Formula & Symmetry & measured & Functional & Remark & Result \\
\hline
HO$_{4}$RbS & P2$_{1}$/c & HO4RbS (monoclinic, P21/c): density 2.9 g/cm³ (298 K) & r²SCAN & - & ΔE$_{hull}$ 0.0 meV atom⁻¹; E$_{coh}$ per atom 4.15 eV/atom; ρ 2.90 g/cc \\
F$_{3}$LiNa$_{2}$ & Immm & - & r²SCAN & - & ΔE$_{hull}$ 44 meV atom⁻¹; E$_{coh}$ per atom 4.04 eV/atom; ρ 2.81 g/cc \\
F$_{6}$LiV & C2/m & - & r²SCAN & - & ΔE$_{hull}$ 0.0 meV atom⁻¹; E$_{coh}$ per atom 4.48 eV/atom; ρ 2.82 g/cc \\
Cs$_{3}$HoSe$_{6}$Y$_{2}$ & C2/m & - & r2SCAN+rVV10 & 4f levels left out & ΔE$_{hull}$ 1 meV atom⁻¹; ρ 5.29 g/cc \\
Br$_{5}$NdTb & P2$_{1}$/m & - & r2SCAN+rVV10 & 4f levels left out & ΔE$_{hull}$ 0.0 meV atom⁻¹; ρ 5.62 g/cc; total magnetic moment without the 4f contribution 0.00 μB per formula unit \\
Cl$_{4}$W & P$\bar{1}$ & Cl4W (orthorhombic): density 4.624 g/cm³ & r2SCAN+U+rVV10 & - & ΔE$_{hull}$ 31 meV atom⁻¹; ρ 4.39 g/cc \\
ordered Cd$_{0.8}$Zn$_{0.2}$F$_{2}$ & R$\bar{3}$m & - & r²SCAN & - & ΔE$_{hull}$ 36 meV atom⁻¹; E$_{coh}$ per atom 3.45 eV/atom; ρ 6.24 g/cc \\
Ag$_{2}$F$_{8}$HgRu & P2/m & - & r²SCAN & - & ΔE$_{hull}$ 14 meV atom⁻¹; E$_{coh}$ per atom 3.27 eV/atom; ρ 5.97 g/cc; formation energy E$_{f}$ calculated with spin–orbit coupling (SOC) -1.636 eV/atom \\
Cl$_{6}$Fr$_{2}$LiTl & Fm$\bar{3}$m & - & r2SCAN+rVV10 & - & ΔE$_{hull}$ 0.0 meV atom⁻¹; ρ 5.11 g/cc; formation energy E$_{f}$ calculated with spin–orbit coupling (SOC) -1.785 eV/atom \\
YMnAlS$_{4}$ & Imma & - & r²SCAN & - & ΔE$_{hull}$ 75 meV atom⁻¹; E$_{coh}$ per atom 4.82 eV/atom; ρ 3.32 g/cc \\
AgBr$_{3}$Mn & C2/m & - & r2SCAN+U+rVV10 & - & ΔE$_{hull}$ 25 meV atom⁻¹; ρ 5.04 g/cc \\
FSeY & Cmcm & - & r²SCAN & - & ΔE$_{hull}$ 12 meV atom⁻¹; E$_{coh}$ per atom 5.71 eV/atom; ρ 4.72 g/cc \\
AgTeO3 & P21/c & - & r²SCAN & - & ΔE$_{hull}$ 0.0 meV atom⁻¹; E$_{coh}$ per atom 3.54 eV/atom; ρ 6.24 g/cc; formation energy E$_{f}$ calculated with spin–orbit coupling (SOC) -0.789 eV/atom \\
Cr$_{2}$SeTe$_{2}$ & R$\bar{3}$m & - & r2SCAN+rVV10 & - & ΔE$_{hull}$ 52 meV atom⁻¹; E$_{coh}$ per atom 3.57 eV/atom; ρ 6.13 g/cc; formation energy E$_{f}$ calculated with spin–orbit coupling (SOC) -0.525 eV/atom \\
P$_{5}$SbY$_{7}$ & Cmcm & - & r2SCAN+rVV10 & - & ΔE$_{hull}$ 0.0 meV atom⁻¹; E$_{coh}$ per atom 5.62 eV/atom; ρ 4.71 g/cc; formation energy E$_{f}$ calculated with spin–orbit coupling (SOC) -1.701 eV/atom \\
HgPrRbTe$_{3}$ & Cmcm & - & r2SCAN+rVV10 & 4f levels left out & ΔE$_{hull}$ 0.0 meV atom⁻¹; ρ 6.16 g/cc; formation energy E$_{f}$ calculated with spin–orbit coupling (SOC) -1.174 eV/atom \\
C16H14O10 & P-1 & - & r2SCAN+rVV10 & - & ΔE$_{hull}$ 139 meV atom⁻¹; E$_{coh}$ per atom 5.19 eV/atom; ρ 1.72 g/cc \\
FrPd$_{2}$S$_{3}$ & R$\bar{3}$m & - & r2SCAN+rVV10 & - & ΔE$_{hull}$ 4 meV atom⁻¹; ρ 5.79 g/cc; formation energy E$_{f}$ calculated with spin–orbit coupling (SOC) -0.734 eV/atom \\
AlBiIrO$_{6}$ & P$\bar{3}$1c & - & r²SCAN & - & ΔE$_{hull}$ 24 meV atom⁻¹; E$_{coh}$ per atom 4.94 eV/atom; ρ 7.99 g/cc; formation energy E$_{f}$ calculated with spin–orbit coupling (SOC) -1.550 eV/atom \\
Br$_{2}$NbS$_{2}$ & C2/m & - & r2SCAN+rVV10 & - & ΔE$_{hull}$ 0.0 meV atom⁻¹; E$_{coh}$ per atom 4.19 eV/atom; ρ 4.33 g/cc \\
F$_{3}$K$_{2}$MnO$_{4}$S & Pbcn & density 2.87 g/cm³ (single crystal, X-ray density) & r2SCAN+U & - & ΔE$_{hull}$ 0.0 meV atom⁻¹; ρ 2.88 g/cc \\
Ba$_{2}$HfO$_{6}$Ti & P4mm & - & r²SCAN & - & ΔE$_{hull}$ 2 meV atom⁻¹; E$_{coh}$ per atom 6.75 eV/atom; ρ 7.19 g/cc; formation energy E$_{f}$ calculated with spin–orbit coupling (SOC) -3.528 eV/atom \\
Sb$_{2}$SrTe$_{4}$ & Cmcm & - & r2SCAN+rVV10 & - & ΔE$_{hull}$ 84 meV atom⁻¹; E$_{coh}$ per atom 3.10 eV/atom; ρ 5.86 g/cc; formation energy E$_{f}$ calculated with spin–orbit coupling (SOC) -0.580 eV/atom \\
Cs$_{2}$GdI$_{6}$Na & Fm$\bar{3}$m & - & r2SCAN+rVV10 & - & ΔE$_{hull}$ 11 meV atom⁻¹; E$_{coh}$ per atom 3.24 eV/atom; ρ 4.47 g/cc; formation energy E$_{f}$ calculated with spin–orbit coupling (SOC) -1.656 eV/atom \\